DFT results

With r²SCAN, we obtain for the sodium gadolinium mercury fluoride NaGdHgF6 (P3) an effective mass of electrons in the (001) plane of 0.73 m₀ and an effective electron mass in the c direction of 0.59 m₀.
Calculations on C15H16AgN3O3S (P-1) with r2SCAN+rVV10 yield an effective mass of electrons at an angle of 10° to the crystallographic b axis of 1.9 m₀, a me* (8° from c*) of 5.0 m₀ and an effective electron mass at 16° to the a* axis of 10 m₀.
With r2SCAN+rVV10, we obtain for NH4Ga(NH3)F4 (C2/m) an effective electron mass at 12° to the a* axis of 0.49 m₀ and a me* perpendicular to that axis of 0.53 m₀.
Calculations on C2H6BiN9OS (P-1) with r2SCAN+rVV10 yield an electron effective mass along a direction 4° from [1−10] of 0.70 m₀, an electron effective mass along a direction 12° from [110] of 7.5 m₀ and a conduction-band effective mass at 7° from the c axis of 14 m₀.
With r²SCAN, we obtain for O6PtTeZn (P4_2nm) an effective mass of electrons in the (001) plane of 0.43 m₀ and an effective electron mass in the c direction of 0.73 m₀.
Calculations on ClIPtTe (P2_1/m) with r2SCAN+rVV10 yield an electron m* at 13° relative to the a axis of 0.31 m₀, an electron effective mass along the b axis of 0.40 m₀ and a me* (13° from c*) of 0.57 m₀.
Calculations on As2F9Tl3 (P-3m1) with r²SCAN yield an effective mass of electrons in the (001) plane of 0.97 m₀ and an effective electron mass in the c direction of 0.89 m₀.
Calculations on SrCd(OH)2Cl2 (P3m1) with r2SCAN+rVV10 yield an effective mass of electrons in the (001) plane of 0.41 m₀ and an effective electron mass in the c direction of 0.67 m₀.
Calculations on the copper scandium selenide CuScSe2 (C2/m) with r²SCAN yield an effective electron mass at 16° to the a* axis of 0.31 m₀, an electron effective mass along the b axis of 0.50 m₀ and a conduction-band effective mass at 16° from the c axis of 1.7 m₀.
With r2SCAN+U+rVV10, we obtain for the radium manganese bromide Ra2MnBr6 (P2_1/c) an electron effective mass along the b axis of 1.7 m₀, an electron m* at 2° relative to the a axis of 5.1 m₀ and a me* (2° from c*) of 8.4 m₀.
With r²SCAN, we obtain for CoCu2O2S2Sr2 (I4/mmm) an effective mass of electrons in the (001) plane of 1.9 m₀ and an effective electron mass in the c direction of 0.83 m₀.
Calculations on the cesium potassium lead fluoride CsKPbF6 (P312) with r²SCAN yield an effective mass of electrons in the (001) plane of 1.6 m₀ and an effective electron mass in the c direction of 1.6 m₀.